Calculated properties

Crystal, Symmetry, Method, Result
K2Ca2PAs, P4mm, PET-OMat-S (machine-learned potential), volume per atom 32.8 Å³ per atom
Pt2Sc, No. 141, DFT-r2SCAN, interband ε_2 at 0.5 eV 36; interband ε_2 at 0.75 eV 20; interband ε_2 at 1 eV 22; interband ε_2 at 1.25 eV 24; interband ε_2 at 1.5 eV 25; interband ε_2 at 2 eV 23